First-principles data

SrYCuS3 (strontium yttrium copper sulfide) (space group Pnma, No. 62) by r2SCAN → mean net atomic charge of Sr from Bader analysis 1.56 e, mean net atomic charge of Y from Bader analysis 2.00 e, mean net atomic charge of Cu from Bader analysis 0.39 e, mean net atomic charge of S from Bader analysis -1.32 e
ZrRhSb (space group F-43m), electrons by r²SCAN+SOC (remark: The undoped crystal's own electrons and holes change the coefficient by 10 μV/K or more up to 10¹⁸ per cm³ at 900 K, and the second set's often at heavier doping and lower temperature too. Those values hang on the gap, and on giving electrons and holes the same relaxation time. HSE06 gives these bands a gap of 1.49 eV) → S (900 K, doping 1e+18 cm⁻³) -739 μV/K, S (900 K, doping 1e+19 cm⁻³) -601 μV/K, S (900 K, doping 1e+20 cm⁻³) -404 μV/K, S (900 K, doping 1e+21 cm⁻³) -213 μV/K